First-principles data

## chalcopyrite BeSiP2
derived from AMSET without the carriers' screening of phonons (r²SCAN's bands fitted to HSE06's, with spin-orbit coupling), and from the phonons' Boltzmann equation (r²SCAN) results
peak p-type ZT at 600 K with the lattice thermal conductivity scaled from 300 K: 0.059

## MgHgTeSe (R3m, no. 160)
derived from AMSET without the carriers' screening of phonons (r²SCAN's bands fitted to HSE06's, with spin-orbit coupling), and from the phonons' Boltzmann equation (r²SCAN+rVV10) results
peak p-type ZT at 600 K with the lattice thermal conductivity scaled from 300 K: 0.423